Calculated properties

crystal & symmetry & case & method & mean specific surface energy [J/m^2] & mean surface stress (f$_{xx}$ + f$_{yy}$)/2 (tension positive) [N/m] \\
\hline
La2Rh3Al9 & Cmcm & (001) surface, ending in La2Al3 over 2 Al and, on the other side, ending in 2 Al over Al & r²SCAN & 1.42 & 1.7 \\
Hf$_3$Zr$_3$GaSb$_2$ & No. 189 & (11$\bar{2}$0) face, terminated by 2 Hf, with GaSb$_2$ beneath and, on the other side, Hf-terminated, with 2 Zr beneath & r²SCAN & 1.80 & 1.0 \\
Ba3Lu4O9 & R3 & (10-14) surface, ending in BaO over Lu and, on the other side, ending in Lu over 2 O, BaO, Lu, O, O, Lu, BaO, 2 O, Lu and BaO & r²SCAN & 1.21 & 0.8 \\
V-phase Sc$_2$AlSi$_2$ & - & (100) face, Al-terminated, with Si beneath and, on the other side, Si-terminated, with Sc beneath & r²SCAN & 1.40 & 1.0 \\
cubic Laves phase UMn$_2$ & - & (111) face, U-terminated, with Mn beneath and, on the other side, terminated by 3 Mn, with U beneath & r²SCAN & 1.66 & 1.4 \\
Ba$_3$In$_2$Al$_3$ & No. 194 & (10$\bar{1}$0) face, terminated by 2 Ba, with 2 Al beneath and, on the other side, terminated by 2 Al, with Al beneath & r²SCAN & 0.71 & 0.2 \\
ScAg$_2$ & No. 139 & (101) face, Ag-terminated, with Ag beneath and, on the other side, Sc-terminated, with Ag beneath & r²SCAN & 1.55 & 1.4 \\
Mn$_3$FeCo$_4$ & No. 123 & (001) face, Co-terminated, with Fe beneath and, on the other side, Mn-terminated, with Co, Mn and Co beneath & r²SCAN & 2.40 & 1.8 \\